{"compound": "PtInPb", "space_group": "P4/nmm, No. 129", "method": "r2SCAN", "unit cell volume [Å³]": 142.9, "number of formula units Z": 2}
{"compound": "VWMn4", "space_group": "F-43m, No. 216", "method": "r2SCAN", "unit cell volume (Z = 4) [Å³]": 304.8, "volume per atom [Å³]": 12.70}
{"compound": "B2 MgPd", "method": "PET-OMAD-S (machine-learned potential)", "unit cell volume [Å³]": 31.07, "number of atoms in the cell": 2, "volume per atom [Å³]": 15.54}
{"compound": "HgPtSe3", "space_group": "P-31c, No. 163", "method": "r2SCAN+rVV10", "unit cell volume [Å³]": 462.0, "number of formula units Z": 4, "volume per atom [Å³]": 23.10}
{"compound": "PtTiAl3", "space_group": "P3m1, No. 156", "method": "SevenNet-l3i5 (machine-learned potential)", "unit cell volume (5 atoms) [Å³]": 85.14, "volume per atom [Å³]": 17.03}
{"compound": "In7Ga5", "space_group": "Pmm2, No. 25", "method": "r2SCAN", "unit cell volume (Z = 1) [Å³]": 274.7}
{"compound": "Mn2AgSnS4", "space_group": "I-4", "method": "MACE-MPA-0 (machine-learned potential)", "unit cell volume [Å³]": 380.1, "number of formula units Z": 2}
{"compound": "NiS (nickel(II) sulfide)", "space_group": "Fm-3m, No. 225", "method": "HSE06", "unit cell volume (8 atoms) [Å³]": 103.0}
{"compound": "CsTl2Bi3Te6", "space_group": "P-3m1", "method": "r2SCAN+rVV10", "unit cell volume (Z = 1) [Å³]": 438.7, "volume per atom [Å³]": 36.56}
{"compound": "SnPS3", "space_group": "R-3, No. 148", "method": "LDA", "unit cell volume (hexagonal axes, Z = 6) [Å³]": 675.6}
{"compound": "In5BN6", "space_group": "P31m, No. 157", "method": "GFN1-xTB (tight binding)", "unit cell volume [Å³]": 180.1, "number of formula units Z": 1}
{"compound": "Hf2ZrNbO8", "space_group": "P-42m, No. 111", "method": "r2SCAN", "unit cell volume [Å³]": 131.4, "number of atoms in the cell": 12}